Within r²SCAN, tetragonal Y₂Pd₃GaGe₄ (yttrium palladium gallium germanide) (P4̄m2, tetragonal) is found to have an absorption cross section per unit volume of a small sphere in water from 400 to 700 nm of 14 μm²/μm³ and an absorption cross section per unit volume of a small sphere in water from 700 to 1350 nm of 5.7 μm²/μm³.
Within r²SCAN, orthorhombic SrPtO₃ (strontium platinum oxide) (Pnma, orthorhombic) is found to have a convex hull distance ΔE_hull of 59 meV/atom, an atomization energy per atom of 4.86 eV/atom, a density ρ of 8.78 g/cm3 and a ΔHf (incl. SOC) of -1.684 eV/atom.
tetragonal ordered Ba₀.₇₅Sr₀.₂₅ClF (P4mm, tetragonal) was studied in r²SCAN, where its conduction-band effective mass equals 0.63 mₑ.
rhombohedral RbNa₂TlBr₆ (rubidium sodium thallium bromide) (R3, rhombohedral) was studied in r²SCAN+rVV10, where its conduction-band effective mass equals 1.20 mₑ.